Simulation summary

r2SCAN predicts that orthorhombic Al10 Ca1 Rh2 (No. 63) has an average Bader volume of Ca of 13.3 Å³, an average Bader volume of Rh of 34.9 Å³ and an average Bader volume of Al of 12.7 Å³.
r2SCAN+rVV10 predicts that triclinic ordered K₂Sn₀.₅Si₀.₅Se₃ (No. 1) has a me* of 1.50 mₑ.
r2SCAN+rVV10 gives a-B₅₇N₃₁H₁₂ (2.640 g/cc) (remark: a learned potential made the glass) a k_min(300 K) in the Cahill-Pohl model of 1.9 W/mK, a κ_min (Cahill-Pohl, high-T limit) of 4.5 W/mK, a longitudinal sound velocity vl of 13.0 km s⁻¹ and a shear wave speed of 7.91 km s⁻¹.
r2SCAN+rVV10 gives tetragonal In1 P1 Te4 (No. 112) an energy above the convex hull of 132 meV/atom, an atomisation energy per atom of 2.75 eV/atom, a density of 4.90 g/cm³ and a ΔHf (incl. SOC) of -0.048 eV/atom.
r2SCAN predicts that orthorhombic Ag4 N2 O2 S1 (No. 33) has an average Bader volume of Ag of 20.0 Å³, an average Bader volume of O of 14.5 Å³, an average Bader volume of N of 11.0 Å³ and an average Bader volume of S of 4.4 Å³.
r2SCAN predicts that orthorhombic Au2 Nb2 Pt1 (No. 71) has a total DOS at the Fermi energy calculated with SOC of 0.67 per eV per atom.
r2SCAN with HSE06 band edges gives samarium on the praseodymium site in tetragonal praseodymium oxytelluride (No. 139) a number of unpaired electrons outside 4f shells in charge state +1 of 1 and a number of unpaired electrons outside 4f shells in charge state 0 of 0.00.
r2SCAN shifted to the HSE06 gap gives monoclinic Al1 Cr1 Ga2 Se6 (No. 15) a n (λ = 589 nm, E at 22° to a) of 3.38, a refractive index (589 nm, 11° from c) of 3.42 and a refractive index n along [010] at λ = 589 nm of 3.42.
HSE06 predicts that monoclinic C₂H₈N₅O₃P (No. 14) has a calculated energy band gap of 5.42 eV.
r2SCAN+rVV10 predicts that C14H14N2O (P-1) has a hydrostatic pressure coefficient of the energy gap of -162 meV/GPa, a calculated volume deformation potential of the band gap aV of 1.90 eV, a calculated logarithmic volume derivative of the minimum direct bandgap of 1.63 eV and a bulk modulus B of 11.7 GPa.
r2SCAN + spin-orbit coupling predicts that holes in Ca2Sb2O7 (Fd-3m) (remark: The undoped crystal's own electrons and holes change the coefficient by 10 μV/K or more up to 10¹⁹ per cm³ at 600 K and up to 10²⁰ at 900 K, and the second set's often at heavier doping and lower temperature too. Those values, of which some even have their sign reversed, hang on the gap, and on giving electrons and holes the same relaxation time. r2SCAN usually makes a gap too narrow. HSE06 gives these bands a gap of 1.44 eV) has an absolute Seebeck coefficient S(T = 900 K) at doping level N = 1e+18 cm⁻³ of -267 μV/K, an absolute Seebeck coefficient S(T = 900 K) at doping level N = 1e+19 cm⁻³ of -172 μV/K, an absolute Seebeck coefficient S(T = 900 K) at doping level N = 1e+20 cm⁻³ of 382 μV/K and an absolute Seebeck coefficient S(T = 900 K) at doping level N = 1e+21 cm⁻³ of 241 μV/K.
r2SCAN+rVV10 gives the ZnGa₂O₄(100)/PbS(100) interface a shortest nearest-neighbour distance across the interface of 2.23 Å and an interface dipole (ID) of 1.37 eV.
r2SCAN+rVV10 predicts that Rb2Na2CeSe4 (C2/m) has an energy above the convex hull of 55 meV/atom, an atomisation energy per atom of 3.64 eV/atom and a density of 4.10 g/cm³.
r2SCAN+rVV10 gives triclinic Ag1 Cu1 F6 S1 (No. 1) a volume of 13.8 A^3/atom.
r2SCAN+rVV10 predicts that the monoclinic Ga₂O₃(100)/tetragonal GeO₂(110) interface has a separation work of 0.631 J m⁻², a shortest nearest-neighbour distance across the interface of 2.08 Å and an interface dipole (ID) of 0.953 eV.
PET-OMat-S (machine-learned potential) gives rhombohedral S2 Sn1 Sr1 (No. 166) a minimum optical phonon frequency ω_min at the Γ point (imaginary modes negative) of 39.46 cm^-1.
r2SCAN with HSE06 band edges predicts that NiSi₂ on Si(001), with Sn segregation (remark: this method failed its lab check) has a Schottky barrier Φn of 0.21 eV and a Schottky barrier Φp of 0.91 eV.
r2SCAN+U predicts that monoclinic Mn1 O5 Sc1 Ti1 (No. 11) has a density of 3.92 g/cm³ and a ΔE vs. competing phases of 24 meV/atom.
AM05 gives orthorhombic Ga2 In1 Sb3 (No. 21) (remark: doubtful: it includes the strain energy of another functional's geometry) a formation enthalpy of -0.11 eV/atom.
r2SCAN predicts that KAgPb2 (Cmcm) has an electric field gradient Vzz at Pb of 15.4 ×10²¹ V/m² and an EFG asymmetry parameter η at the Pb site of 0.34.
MACE-MPA-0 (machine-learned potential) predicts that monoclinic As1 Cu3 S3 Se1 (No. 8) (biaxially strained by -0.75% in the (010) plane) has an energy difference ΔE with respect to the unstrained lattice of 0.689 meV/atom and a mean in-plane stress (negative in compression) of -0.762 GPa.
r2SCAN+rVV10 gives triclinic C₁₅H₆F₃NO₆S (No. 2) a 2p orbital population per N atom (occupied states) of 3.5, a centre of gravity of the occupied N 2p states with respect to the top of the valence band of -3.11 eV, a 3p orbital population per S atom (occupied states) of 1.4, a centre of gravity of the occupied S 3p states with respect to the top of the valence band of -7.73 eV, a 2p orbital population per F atom (occupied states) of 5.0 and a centre of gravity of the occupied F 2p states with respect to the top of the valence band of -6.90 eV.
r2SCAN predicts that CaY4S6 (Cmcm) has an imaginary part of the interband dielectric function at 3 eV of 0.72 and an imaginary part of the interband dielectric function at 5 eV of 7.0.
r2SCAN predicts that orthorhombic Ag1 Bi2 Pd2 (No. 71) has a width of the photon-energy range with hyperbolic dispersion of 0.00 eV and a mean imaginary part of the interband dielectric function from 800 to 2500 nm of 38.
PBEsol predicts that trigonal ordered Cd₀.₅Zn₀.₅S (No. 156) (biaxially strained by +1% in the (0001) plane) has a calculated energy band gap of 1.31 eV.
r2SCAN gives monoclinic Fe4 Pd2 Pt1 Rh2 (No. 12) a distance between the nearest iron and rhodium atoms of 2.61 Å, a distance between the nearest iron and palladium atoms of 2.62 Å and a distance between the nearest iron and platinum atoms of 2.64 Å.
r2SCAN predicts that Ni2PdGe4 (R-3m) has a width of the photon-energy range with hyperbolic dispersion of 0.00 eV and a mean imaginary part of the interband dielectric function from 800 to 2500 nm of 30.
HSE06 predicts that the (112̄0) facet of rhombohedral ordered In₀.₅Al₀.₅P₀.₅Sb₀.₅ (No. 160) (film thickness 8.4 Å) (remark: doubtful: it includes the strain energy of another functional's geometry) has a γ_surf of 0.33 J m⁻².
r2SCAN gives rhombohedral Ba1 In4 Pt3 (No. 166) an imaginary part of the interband dielectric function at 3 eV of 11 and an imaginary part of the interband dielectric function at 5 eV of 5.6.
r2SCAN gives rhombohedral Li4 S8 Sc1 Y3 (No. 166) a me* of 0.66 mₑ.
r2SCAN gives orthorhombic Nb1 Sc5 (No. 65) a T_ord (mean field) of 25 K and a Curie–Weiss θ of -26 K.
r2SCAN+rVV10 with HSE06 band edges gives the ZrB₁₂(110)/BiI₃(011̄2) interface (remark: this method failed a lab check: a barrier's change between two metals on one substrate) a Schottky barrier Φn of 0.674 eV and a Schottky barrier Φp of 1.33 eV.